Computed values

Formula & Symmetry & Theory & Volume [Å³ per atom] \\
\hline
Hf$_4$N$_3$ & R$\bar{3}$m & r2SCAN & 13.2 \\